First-principles data

formula & symmetry & theory & DOS at EF [per eV per atom] \\
\hline
Tl4PoSe5 & No. 87 & r2SCAN+rVV10 & 0.49 \\
Ca2Ru3RhSi4 & P-4m2 & r²SCAN & 0.45 \\
ordered Ba0.5Sr0.5Mg & No. 8 & r²SCAN & 0.79 \\
Cu4KSe3 & No. 123 & r²SCAN & 0.37 \\
BaLa2Ta2N6 & I4/mmm & r²SCAN & 0.037 \\
Ag3Pd2Mg4 & No. 164 & r²SCAN & 0.33 \\
Nb4CTe5 & C2/m & r²SCAN & 0.30 \\
NiV2S6 & C2/m & r2SCAN+rVV10 & 0.19 \\